{"formula": "BaTm2O4", "sg": "Pnma", "case": "at 300 K", "xc": "r2SCAN meta-GGA", "frequency below which heat is carried in 100 nm grains (50%) [cm-1]": 85, "frequency below which heat is carried in 100 nm grains (90%) [cm-1]": 148}
{"formula": "Cs2RbHg2Br7", "sg": "I4/mmm", "xc": "r2SCAN+rVV10 shifted to the HSE06 gap", "calculated onset above band gap [eV]": 1.05, "onset of direct absorption at 10 per μm [eV]": 3.53, "direct absorption at 589 nm [per μm]": 6.2, "efficiency of an ideal solar cell 0.5 μm thick by direct absorption [%]": 8.0}
{"formula": "Y2Ir2Ge", "sg": "C2/c", "xc": "HSE06 hybrid DFT", "calculated band gap [eV]": 0.00}
{"formula": "monoclinic HfO2(11-1) covered by WC(10-10)", "xc": "r2SCAN+rVV10", "shortest distance across [Å]": 1.40, "interface dipole [eV]": 0.164}
{"formula": "iron monostannide", "sg": "Cmmm", "xc": "r2SCAN meta-GGA", "net magnetic moment [μB per atom]": 1.20}
{"formula": "KDyS2(0001)/AgCuS(100)", "xc": "r2SCAN+rVV10 with HSE06 band edges", "remark": "4f levels left out", "valence offset (film less substrate) [eV]": -0.138, "conduction offset (film less substrate) [eV]": 1.89}
{"formula": "Ca3MgGa3", "sg": "Cmcm", "xc": "r2SCAN meta-GGA", "field gradient Vzz (Mg) [×10²¹ V/m²]": 2.14, "field gradient's asymmetry (Mg)": 0.05, "quadrupole coupling size (Mg) [MHz]": 10.3, "highest NQR line (Mg) [MHz]": 3.09}
{"formula": "Dy2O3(110)/cubic ZnS(110)", "xc": "r2SCAN+rVV10 with HSE06 band edges", "remark": "4f levels left out", "valence offset (film less substrate) [eV]": -1.53, "conduction offset (film less substrate) [eV]": 0.56}
{"formula": "Zr3TiPt4", "sg": "P1", "xc": "DFT (PBEsol)", "formation energy [eV per atom]": -1.03}
{"formula": "TaSn2PtS8", "sg": "P2/m", "case": "+0.5% biaxial strain in the (001) plane", "xc": "rev-vdW-DF2", "energy relative to the unstrained cell [meV/atom]": 0.482, "mean in-plane stress, positive in tension [GPa]": 0.741}
{"formula": "LaMgRh2Si2", "sg": "P-3m1", "xc": "r2SCAN meta-GGA", "interband ε2 (3 eV)": 9.2, "interband ε2 (5 eV)": 6.3}
{"formula": "C9H11AlO2S", "sg": "P-1", "xc": "r2SCAN+rVV10", "electrons per atom (filled shells, O 2p)": 4.7, "band centre from the valence band top (filled shells, O 2p) [eV]": -4.64, "electrons per atom (filled shells, S 3p)": 3.9, "band centre from the valence band top (filled shells, S 3p) [eV]": -2.62}
{"formula": "PON", "sg": "P32", "xc": "r2SCAN meta-GGA", "electron mass (in the ab plane) [m_e]": 2.1, "electron mass (along c) [m_e]": 1.2}
{"formula": "CrV2S4", "sg": "C2/m", "xc": "r2SCAN meta-GGA", "net magnetic moment [μB per atom]": 0.00}
{"formula": "Na5InI6", "sg": "C2/m", "xc": "r2SCAN+rVV10", "volume [Å³ per atom]": 34.4}
{"formula": "V8Ga", "sg": "Fmmm", "xc": "r2SCAN meta-GGA", "net magnetic moment [μB per atom]": 0.17}
{"formula": "Li2NiBr5", "sg": "Cm", "case": "+1.6% biaxial strain in the (010) plane", "xc": "r2SCAN meta-GGA", "largest spin moment on one atom [μB]": 0.748}
{"formula": "HfZr2S4Se2", "sg": "Cm", "xc": "rVV10", "formation energy [eV per atom]": -1.57}
{"formula": "Au(111) on ZrO2-ended BaZrO3(001) (cubic perovskite structure)", "xc": "r2SCAN+rVV10", "spacing [Å]": 2.60}
{"formula": "BaIrSnGe2", "sg": "I4mm", "case": "119Sn Mössbauer spectrum", "xc": "r2SCAN meta-GGA", "isomer shift against CaSnO3 or SnO2 (Sn) [mm/s]": 2.15, "quadrupole splitting (Sn) [mm/s]": 1.12, "field gradient Vzz (Sn) [×10²¹ V/m²]": -13.6, "field gradient's asymmetry (Sn)": 0.00}
{"formula": "Sn2TiTe3Se3", "sg": "P1", "xc": "PBEsol+DMFT", "largest lasting moment of a d shell in the paramagnet [μB]": 0.097, "largest instantaneous moment of a d shell [μB]": 1.512, "mass enhancement of the quasiparticles": 1.036}
{"formula": "β-PbO", "sg": "Pbcm", "xc": "r2SCAN+rVV10", "mean on site force constant (Pb) [N/m]": 146, "mean on site force constant (O) [N/m]": 119}
{"formula": "sapphire (alumina)", "case": "pair made of C incorporated on the Al sublattice and an O vacancy", "xc": "HSE06 hybrid DFT", "remark": "C_Al–v_O(-1) can rearrange into a lower defect; C_Al–v_O can rearrange into a lower defect", "net spin moment (charge -1) [μB]": 2}
{"formula": "Ti3InO", "sg": "Pm-3m", "xc": "r2SCAN meta-GGA", "magnetisation [T]": 0.49, "spin polarisation at Fermi level [%]": 15}
{"formula": "Ag3SF", "sg": "R3", "xc": "r2SCAN meta-GGA", "elastic constant (C15) [GPa]": 1.3}
{"formula": "ordered Hg0.125Cd0.875Te", "sg": "F-43m", "case": "F incorporated on the Te sublattice, site 16e at 0.87 0.87 0.87, in the growth that favours it most", "xc": "r2SCAN+rVV10 with HSE06 band edges", "formation energy with Fermi level at valence band top (charge +1) [eV]": 0.80, "formation energy with Fermi level at valence band top (charge -1) [eV]": 2.45}
{"formula": "BaLiIn3", "sg": "I-4m2", "case": "on the lattice of BaZnIn3", "xc": "HSE06 hybrid DFT", "calculated band gap [eV]": 0.00}
{"formula": "NdAsO4", "sg": "P21/c", "xc": "r2SCAN meta-GGA", "mean electron effective mass [electron masses]": 0.49}
{"formula": "LaScNi2", "sg": "Amm2", "xc": "r2SCAN meta-GGA", "resistivity times mean free path along worst axis [×10⁻¹⁶ Ω m²]": 25.2}
{"formula": "Sc4Ir2Cu", "sg": "R-3m", "xc": "r2SCAN meta-GGA", "shear modulus [GPa]": 42.9, "Young's modulus [GPa]": 115, "Poisson ratio": 0.34, "density [g/cm³]": 7.99, "hydrostatic bulk modulus [GPa]": 121, "universal anisotropy index": 0.39}
{"formula": "barium thiosilicate", "sg": "P21/m", "xc": "r2SCAN+rVV10", "nearest neighbours (Si–S) [Å]": 2.11, "nearest neighbours (Ba–S) [Å]": 3.09}
{"formula": "Zr4Ru3Ir", "sg": "Pmmm", "xc": "r2SCAN meta-GGA", "wavelength (dip in reflectance) [nm]": 480, "reflectance (dip in reflectance) [%]": 46}